Task: estimate the MACE-MPA-0 (machine-learned potential) result for marcasite-type RuN2.
Answer: heat of formation 0.33 eV per atom

Task: estimate the PBEsol result for Co2NiPd2Al5 (P-1).
Answer: heat of formation -0.68 eV per atom